DFT results

compound, space group, case, theory, "E_c(k ≈ (0, 0, 0.4)) − E_VBM [eV]"
Cu2ZnSi0.625Sn0.375S4, Pmn21, disordered solid solution, HSE06, 2.33